r2SCAN+rVV10 predicts that orthorhombic Cs3Li2I5 (Imm2) has an energy above the convex hull of 1 meV per atom, a cohesive energy (E_coh) of 2.91 eV per atom, a ρ_calc of 4.26 g/cm^3 and a heat of formation with spin-orbit effects included of -1.613 eV per atom.
r2SCAN with spin–orbit coupling gives tetragonal Hg4Te3S (P-4m2) (remark: The undoped crystal's own electrons and holes change the coefficient by 10 μV/K or more up to 10¹⁹ per cm³ at 300 K, up to 10²⁰ at 600 K and up to 10²⁰ at 900 K, and the second set's often at heavier doping and lower temperature too. Those values, of which some even have their sign reversed, hang on the gap, and on giving electrons and holes the same relaxation time. r2SCAN usually makes a gap too narrow) an intrinsic σ/τ along the a axis at room temperature of 0.61 ×10¹⁸ per Ω m s, an intrinsic σ/τ along the a axis at 600 K of 1.9 ×10¹⁸ per Ω m s, an intrinsic σ/τ along the a axis at 900 K of 3.6 ×10¹⁸ per Ω m s, a σc/τ (undoped, 300 K) of 0.57 ×10¹⁸ per Ω m s, a σc/τ (undoped, 600 K) of 1.7 ×10¹⁸ per Ω m s and a σc/τ (undoped, 900 K) of 3.0 ×10¹⁸ per Ω m s.
r²SCAN predicts that tetragonal FeRh4Zn2Sn (P4/mmm) has a bulk modulus of 201 GPa.
r²SCAN gives Li4BiInO6 (C2) an average Bader volume of Li of 3.2 Å3, an average Bader volume of Bi of 12.1 Å3, an average Bader volume of In of 11.3 Å3 and an average Bader volume of O of 14.9 Å3.
r2SCAN+rVV10 with HSE06 band edges gives the fcc Ag (110)/monoclinic LaNbO4 (010) interface (remark: this method failed a lab check: a barrier's change between two metals on one substrate) a Schottky barrier Φn of 0.902 eV and a Schottky barrier Φp of 4.36 eV.
r²SCAN gives monoclinic V3GaO8 (Cm) (ε_[010] = -3.6%, uniaxial) (remark: without LO-TO splitting) a highest-frequency Γ mode without LO–TO splitting of 943 cm⁻¹.
r2SCAN+rVV10 predicts that C17H19MnO2 (P-1) has a hole mass 11° off [110] of 40 m_0.
SG4 predicts that monoclinic Sc2GeO5 (C2/c) (ε_[010] = -2%, uniaxial) has a calculated VBM–CBM gap of 4.3 eV.
r2SCAN+rVV10 predicts that orthorhombic LaY2Te3 (Immm) has a Te 5p orbital occupancy per atom of 4.4 and a Te 5p-band center vs. EF (occupied states) of -4.41 eV.
r2SCAN with spin–orbit coupling gives trigonal SrCa2Sc6O12 (P-3) a valence-band spin-splitting energy of 0.00 meV, a valence-band spin-splitting coefficient α of 0.00 eV Å, a CB spin splitting of 0.00 meV and a spin-splitting parameter α of the conduction band of 0.00 eV Å.
r²SCAN gives hexagonal TcRu3 (P63/mmc) an intensity reflection coefficient at 450 nm of 72 %, an intensity reflection coefficient at 550 nm of 69 %, an intensity reflection coefficient at 633 nm of 65 % and an intensity reflection coefficient at 650 nm of 64 %.
r²SCAN predicts that monoclinic Sn6S5Se (C2/m) (using the Pb6S5Se cell parameters) has a lowest zone-center optical phonon frequency (negative if imaginary) of -106.9 cm⁻¹.
HSE predicts that the (010) surface of orthorhombic In3NP2 (Imm2) (11.9 Å slab) has a calculated VBM–CBM gap of 0.7 eV.
r2SCAN+rVV10 predicts that the cubic Ge (110)/tetragonal AlInP2 (100) [zincblende (110)] interface, fit 3 has a work of separation (WoS) of 1.61 J/m^2, a minimum film–substrate interatomic distance of 2.37 Å and an interface dipole of 0.09 eV.
r²SCAN predicts that tetragonal AgGa8Al2 (P4/mmm) has a C_abs/V of a small sphere in water (400–700 nm) of 2.8 μm²/μm³ and a C_abs/V of a small sphere in water (700–1350 nm) of 0.98 μm²/μm³.
r2SCAN+rVV10 gives tetragonal BaAg2SnAs (I4mm) a plasma frequency of 3.99 eV, a Fermi velocity vF (rms) of 7.67 ×10⁵ m/s, a ρ0 × λ of 24.3 ×10⁻¹⁶ Ω m², a minimum plasma energy ħω_p of 3.46 eV, a largest principal plasma frequency of 4.24 eV and a resistivity–mean free path product along the best axis of 22.5 ×10⁻¹⁶ Ω m².